First-principles data

F-43m ZnSe(110) on Ibam SiSe2(010) by r2SCAN+rVV10 => interface separation energy 0.151 J/m², minimum interfacial distance 3.56 Å, potential step due to the interface dipole 0.0835 eV
Fd-3m Si(111) on I4/mmm Bi2O2Se(112), fit 3 by r2SCAN+rVV10 => interface separation energy 1.93 J/m², minimum interfacial distance 1.64 Å, potential step due to the interface dipole 1.16 eV